Crystal; Space group; Case; Functional; Result
FeRh2In; P4/mmm, no. 123; at 3 GPa; r²SCAN; net magnetic moment μ 1.17 μB/atom
Sr2Pt4GeSb3; P-4m2, no. 115; -; r²SCAN; cell volume per atom 22.5 Å³ per atom
beta-Cu7PSe6; -; -; r²SCAN; "E_hull 79 meV atom⁻¹; cohesion energy 3.39 eV/atom; mass density 6.18 g/cm^3"
CsMgZn3As3; Pmm2; -; r²SCAN; "unit cell dimension a 4.197 angstrom; unit cell dimension b 4.283 angstrom; lattice constant c 10.73 angstrom; mass density 4.976 g/cm^3; average nearest-neighbour interatomic distance 2.688 angstrom"
La2YCoSn; P4/mmm; -; r²SCAN; average interband contribution to Im(ε) in the 800–2500 nm range 26
Sr3Si2B6O16; P-1; -; r²SCAN; "bulk/shear modulus ratio 1.69; longitudinal acoustic velocity 6.75 km s⁻¹; transverse speed of sound 3.89 km s⁻¹; Debye velocity 4.32 km s⁻¹; Debye temp. 585 K; theoretical minimum κL 1.7 W/(m·K)"
LiLa2OsO6; P21/c; -; r²SCAN; "average Bader volume of Li 2.9 Å^3; average Bader volume of La 17.7 Å^3; average Bader volume of Os 10.4 Å^3; average Bader volume of O 12.6 Å^3"
L12 PtCu3; -; -; r²SCAN; "mass density 12.81 g/cm^3; energy relative to competing phases -21 meV atom⁻¹; cohesion energy 4.50 eV/atom; Fermi-level density of states 0.39 per eV per atom"
TiCoRuAl; F-43m; -; r²SCAN; "average on-site force constant of Ti 214 N/m; average on-site force constant of Co 174 N/m; average on-site force constant of Ru 269 N/m; average on-site force constant of Al 175 N/m"
BaPt6B4; P-3m1, no. 164; -; r²SCAN; calculated band gap with SOC 0.00 eV
MgAgAu2; Fm-3m; -; r²SCAN; "⟨q_Bader⟩(Mg) 1.64 e; ⟨q_Bader⟩(Ag) 0.09 e; ⟨q_Bader⟩(Au) -0.86 e"
CaRh2O4; Pnma; -; r²SCAN; calculated energy gap 1.22 eV
Ge3AsP2; C2/m, no. 12; n-type carriers; HSE06+SOC; maximum PF/τ at room temperature 29 ×10¹⁰ W/(m K² s)
Mg2CoN2; C2/m, no. 12; -; r²SCAN; enthalpy of formation -0.56 eV/atom
Mg3MnO4; Pmmm, no. 47; T = 300 K; r2SCAN+U; "lattice thermal conductivity (κl) along [100] 22 W/(m·K); b-axis lattice thermal conductivity 18 W/(m·K); lattice thermal conductivity along the c axis 17 W/(m·K)"
Ca5MnSe6; C2/m, no. 12; T = 300 K; r2SCAN+rVV10; "50% thermal conductivity accumulation frequency 54 1/cm; 90% thermal conductivity accumulation frequency 142 1/cm"